Computed values

Compound & Symmetry & Theory & Volume of the unit cell (32 atoms) [Å³] & Volume per atom [Å³] \\
\hline
In5Ga3 & Fmmm & r2SCAN-L & 769.8 & 24.06 \\